According to MACE-MPA-0 (machine-learned potential), La2RuVO6 [P4/mmm] has a volume of the unit cell (Z = 1) of 125.2 Å³.

At the MACE-MPA-0 (machine-learned potential) level, Hf₂CN [Pmmn] shows a volume of the conventional unit cell (Z = 2) of 96.06 Å³.